Simulation summary

BeZnSe₂ (space group Cm), free carriers (electrons) by r2SCAN + SOC => Seebeck coefficient at 600 K (doping 1e+18 per cm³) -533 μV/K, Seebeck coefficient at 600 K (doping 1e+19 per cm³) -345 μV/K, Seebeck coefficient at 600 K (doping 1e+20 per cm³) -187 μV/K, Seebeck coefficient at 600 K (doping 1e+21 per cm³) -67 μV/K
wurtzite InSb, free carriers (electrons) by r2SCAN + SOC (remark: The undoped crystal's own electrons and holes change the coefficient by 10 μV/K or more up to 10¹⁸ per cm³ at 600 K and up to 10¹⁹ at 900 K, and the second set's often at heavier doping and lower temperature too. Those values hang on the gap, and on giving electrons and holes the same relaxation time. r2SCAN can close a real gap. HSE06 gives these bands a gap of 0.12 eV) => Seebeck coefficient at 600 K (doping 1e+18 per cm³) -96 μV/K, Seebeck coefficient at 600 K (doping 1e+19 per cm³) -102 μV/K
HgCuAgSiS₄ (space group I-4), free carriers (electrons) by HSE06 + SOC => Seebeck coefficient at 600 K (doping 1e+18 per cm³) -390 μV/K, Seebeck coefficient at 600 K (doping 1e+19 per cm³) -202 μV/K, Seebeck coefficient at 600 K (doping 1e+20 per cm³) -77 μV/K
Tl₄O₃ (space group P2₁/m), hole transport by HSE06 + SOC => Seebeck coefficient at 600 K (doping 1e+18 per cm³) 638 μV/K, Seebeck coefficient at 600 K (doping 1e+19 per cm³) 441 μV/K, Seebeck coefficient at 600 K (doping 1e+20 per cm³) 255 μV/K, Seebeck coefficient at 600 K (doping 1e+21 per cm³) 108 μV/K
AgPN2 (space group I-42d), holes by HSE06 + SOC => Seebeck coefficient at 600 K (doping 1e+18 per cm³) 750 μV/K, Seebeck coefficient at 600 K (doping 1e+19 per cm³) 552 μV/K, Seebeck coefficient at 600 K (doping 1e+20 per cm³) 358 μV/K, Seebeck coefficient at 600 K (doping 1e+21 per cm³) 190 μV/K
Ag₄P₂S₇ (space group C2/c), free carriers (electrons) by HSE06 + SOC => Seebeck coefficient at 600 K (doping 1e+18 per cm³) -599 μV/K, Seebeck coefficient at 600 K (doping 1e+19 per cm³) -401 μV/K, Seebeck coefficient at 600 K (doping 1e+20 per cm³) -212 μV/K
ScK₃Si₂O₇ (space group P6₃/mmc), hole transport by HSE06 + SOC => Seebeck coefficient at 600 K (doping 1e+18 per cm³) 694 μV/K, Seebeck coefficient at 600 K (doping 1e+19 per cm³) 496 μV/K, Seebeck coefficient at 600 K (doping 1e+20 per cm³) 299 μV/K, Seebeck coefficient at 600 K (doping 1e+21 per cm³) 127 μV/K
ordered Sr₀.₅Ca₀.₅O₂ (space group C2), hole transport by HSE06 + SOC => Seebeck coefficient at 600 K (doping 1e+18 per cm³) 714 μV/K, Seebeck coefficient at 600 K (doping 1e+19 per cm³) 516 μV/K, Seebeck coefficient at 600 K (doping 1e+20 per cm³) 324 μV/K, Seebeck coefficient at 600 K (doping 1e+21 per cm³) 169 μV/K
rock-salt MgS (space group Fm-3m), electrons by r2SCAN + SOC => Seebeck coefficient at 600 K (doping 1e+18 per cm³) -549 μV/K, Seebeck coefficient at 600 K (doping 1e+19 per cm³) -353 μV/K, Seebeck coefficient at 600 K (doping 1e+20 per cm³) -168 μV/K, Seebeck coefficient at 600 K (doping 1e+21 per cm³) -50 μV/K
ordered BaHf₀.₁₂₅Ti₀.₈₇₅O₃ (space group I4mm), free carriers (electrons) by r2SCAN + SOC => Seebeck coefficient at 600 K (doping 1e+18 per cm³) -589 μV/K, Seebeck coefficient at 600 K (doping 1e+19 per cm³) -391 μV/K, Seebeck coefficient at 600 K (doping 1e+20 per cm³) -194 μV/K, Seebeck coefficient at 600 K (doping 1e+21 per cm³) -47 μV/K
IrSbSe4 (space group C2/m), electrons by r2SCAN + SOC (remark: The undoped crystal's own electrons and holes change the coefficient by 10 μV/K or more up to 10¹⁸ per cm³ at 600 K and up to 10¹⁹ at 900 K, and the second set's often at heavier doping and lower temperature too. Those values, of which some even have their sign reversed, hang on the gap, and on giving electrons and holes the same relaxation time. r2SCAN usually makes a gap too narrow. HSE06 gives these bands a gap of 0.95 eV) => Seebeck coefficient at 600 K (doping 1e+18 per cm³) -506 μV/K, Seebeck coefficient at 600 K (doping 1e+19 per cm³) -507 μV/K, Seebeck coefficient at 600 K (doping 1e+20 per cm³) -316 μV/K, Seebeck coefficient at 600 K (doping 1e+21 per cm³) -143 μV/K